First-principles data

1. paradamite (Zn₂(AsO₄)(OH)): r²SCAN εs 8
2. calcium gallium nitride Ca₃Ga₂N₄ [C2/c, #15]: r²SCAN εs 19
3. magnesium cadmium zinc oxide MgCdZnO₃ [P3̄m1, #164], ε = -3% along [0001], all other strain components zero: GGA-PBEsol (remark: doubtful) εs 17
4. M'-yttrium tantalate [P2/c, #13], +2% biaxial strain parallel to (100): r²SCAN εs 17
5. zinc tetracyanonickelate(II) [P4₂/mcm, #132]: r²SCAN εs 3
6. Na₃Sc(BO₃)₂ [P2₁/c, #14]: r²SCAN εs 10
7. Ba3SrMo4O16 [P1]: r²SCAN εs 9
8. tetragonal yttrium niobate, -1.5% uniaxial deformation along [001]: r²SCAN+D3(BJ) εs 20